Calculated properties

When BaY2S4 (No. 62) is calculated with r2SCAN+rVV10, the nearest-neighbour Y–S distance is 2.70 Å and the nearest-neighbour Ba–S distance is 3.18 Å.

We ran r²SCAN on Sr3Ni3Zn (No. 63) and found that its d_NN(Ni–Ni) is 2.49 Å, its nearest-neighbour Ni–Zn distance is 2.51 Å and its nearest-neighbour Sr–Ni distance is 2.87 Å.

When vivianite-type Co3(PO4)2·8H2O is calculated with r2SCAN+U+rVV10, the nearest-neighbour H–O distance is 0.98 Å, the nearest-neighbour P–O distance is 1.54 Å and the nearest-neighbour Co–O distance is 2.02 Å.

We ran r2SCAN+rVV10 on MgAl2I8 (No. 12) and found that its nearest-neighbour Al–I distance is 2.50 Å and its nearest-neighbour Mg–I distance is 2.90 Å.

When caesium copper trichloride (CsCuCl3) (No. 12) is calculated with r2SCAN+rVV10, the nearest-neighbour Cu–Cl distance is 2.28 Å and the nearest-neighbour Cs–Cl distance is 3.54 Å.

We ran r2SCAN+rVV10 on Pb4SBr6 (No. 8) and found that its nearest-neighbour Pb–S distance is 2.69 Å and its nearest-neighbour Pb–Br distance is 3.00 Å.

We ran r2SCAN+rVV10 on C14H13NO5 (P-1) and found that its nearest-neighbour C–H distance is 1.08 Å, its nearest-neighbour C–O distance is 1.21 Å, its d_NN(C–C) is 1.38 Å and its nearest-neighbour C–N distance is 1.41 Å.

When BaPd4Ag2 (No. 139) is calculated with r²SCAN, the d_NN(Ag–Ag) is 2.72 Å, the d_NN(Pd–Pd) is 2.75 Å and the nearest-neighbour Ba–Pd distance is 2.99 Å.